DFT results

r²SCAN predicts that LaAuAs [P6_3/mmc] has a density of states at the Fermi level of 0.092 per eV per atom.
r²SCAN gives Y2ZnGe [P2_1/m] a density of states at the Fermi level of 0.61 per eV per atom.
r²SCAN gives Ca3Mg7Rh4 [C2/m] a density of states at the Fermi level of 0.35 per eV per atom.
r²SCAN predicts that La2RhPt3Sb4 [P-4m2] has a density of states at the Fermi level of 0.40 per eV per atom.
r²SCAN predicts that Mn3C [Cmcm] has a density of states at the Fermi level of 0.60 per eV per atom.
r²SCAN predicts that Pd4Pt2Au3 [C2/m] has a density of states at the Fermi level of 0.99 per eV per atom.
r²SCAN predicts that CaAuZnAl2 [I4mm] has a density of states at the Fermi level of 0.37 per eV per atom.
r²SCAN gives BaPd3AsP [Cmcm] a density of states at the Fermi level of 0.43 per eV per atom.
r²SCAN predicts that Ni4AuN [C2/c] has a density of states at the Fermi level of 0.67 per eV per atom.
r²SCAN gives Sm2Fe12P7 [P-6] a density of states at the Fermi level of 0.52 per eV per atom.
r²SCAN predicts that V5MoAl2 [P-4m2] has a density of states at the Fermi level of 0.90 per eV per atom.
r2SCAN+rVV10 gives BaPdSnBi [Cmcm] a density of states at the Fermi level of 0.37 per eV per atom.
r²SCAN gives Au6ZnGa [P-1] a density of states at the Fermi level of 0.27 per eV per atom.
r²SCAN predicts that Hf4InN [P2/m] has a density of states at the Fermi level of 0.42 per eV per atom.
r²SCAN predicts that MgZrCuAg [F-43m] has a density of states at the Fermi level of 0.41 per eV per atom.
r²SCAN predicts that Cu7Sn [Fm-3m] has a density of states at the Fermi level of 0.24 per eV per atom.
r²SCAN predicts that GdNiAl2 [Cmcm] has a density of states at the Fermi level of 0.45 per eV per atom.
r²SCAN predicts that Ni10GaB3 [Fm-3m] has a density of states at the Fermi level of 0.52 per eV per atom.
r²SCAN gives CuZn3 [Cmcm] a density of states at the Fermi level of 0.21 per eV per atom.
r2SCAN+rVV10 gives Y4As2PTe [P2/m] a density of states at the Fermi level of 0.21 per eV per atom.
r²SCAN gives Sc3Cu4Ge2Si2 [Immm] a density of states at the Fermi level of 0.18 per eV per atom.
r²SCAN predicts that Mo13Cr3 [Amm2] has a density of states at the Fermi level of 0.41 per eV per atom.
r²SCAN gives Sc2InSn2 [P4/mbm] a density of states at the Fermi level of 0.62 per eV per atom.
r²SCAN predicts that TaNbCrMn [P4mm] has a density of states at the Fermi level of 0.46 per eV per atom.